{"formula": "Ca2LaMoO5N", "sg": "No. 4", "xc": "r²SCAN", "total magnetic moment per formula unit [μB]": 0.00}